Computed values

Task: estimate the DFT-r2SCAN result for NbCo4Pt5 (Pmmm, orthorhombic).
Answer: total spin moment 8.48 μB per formula unit

Task: estimate the MS-B86bl result for Sc6MnGeN (F-43m, cubic) (remark: another spin order may be lower).
Answer: net moment 2.07 μB per formula unit

Task: estimate the DFT-r2SCAN result for AlMo2N5 (P3m1, trigonal).
Answer: magnetic moment 0.00 μB per formula unit

Task: estimate the OFR2 result for molybdenum antimonide (Im-3m, cubic).
Answer: magnetic moment 0.00 μB/formula unit

Task: estimate the PBEsol+SOC result for YbCo2 (I41/amd) (remark: 4f moments left out; another spin order may be lower).
Answer: net magnetic moment 2.39 μB/formula unit

Q: What does DFT-PBEsol give for D03 Mn3Ga (Fm-3m) (remark: not the ground state)?
A: The net magnetic moment per formula unit is 2.91 μB.

Task: estimate the DFT (LDA) result for C4H12Br4FeN (F-43m, cubic) (remark: another spin order may be lower).
Answer: magnetic moment 5.00 μB/formula unit

Task: estimate the DFT-r2SCAN result for calcium perrhenate (C2/m, monoclinic).
Answer: total spin moment per formula unit 0.00 μB